First-principles data

| Crystal | Space group | System | Functional | Electronic heat capacity coefficient γ [mJ/(mol K²)] |
|---|---|---|---|---|
| TaMoSi | Ima2, No. 46 | - | PBEsol+DMFT | 6.549 |
| TaV2S5Se | P3m1, No. 156 | - | PBEsol+DMFT | 35.829 |
| Ti3FeIrGa3 | P-6, No. 174 | - | PBEsol+DMFT | 14.608 |
| Ni2CuAl | I4/mmm, No. 139 | under biaxial strain of -1% in the (001) plane | PBEsol+DMFT | 3.440 |
| RuNi4Pd | P4/mmm, No. 123 | - | PBEsol+DMFT | 31.698 |
| Pt2NiAg(110) surface | P4/mmm, No. 123 | 7.7 Å thick film | PBEsol+DMFT | 34.912 |
| PdBiSn | R3m, No. 160 | - | PBEsol+DMFT | 3.156 |
| Sr2Co6Al3Ga | P-6m2, No. 187 | - | PBEsol+DMFT | 145.2 |
| HfPd8 | I4/mmm, No. 139 | uniaxial strain ∥ [001]: +2% | PBEsol+DMFT | 13.662 |
| CoNi | C2/m | (001) surface, 7.5 Å film | PBEsol+DMFT | 60.58 |
| Ta5Pd2 | I4/mmm, No. 139 | under biaxial strain of +0.8% in the (001) plane | PBEsol+DMFT | 13.825 |
| BaCaRh2Ge2 | P4mm, No. 99 | - | PBEsol+DMFT | 8.070 |
| CoPd4Al5(101) surface | P4/mmm, No. 123 | 5.8 Å thick film | PBEsol+DMFT | 17.43 |
| Pd5Ni | P4/mmm, No. 123 | - | PBEsol+DMFT | 49.296 |
| MnRuAl | P4/nmm, No. 129 | - | PBEsol+DMFT | 9.447 |
| La2NiGa6(111) surface | Fm-3m, No. 225 | 10.2 Å thick film | PBEsol+DMFT | 11.808 |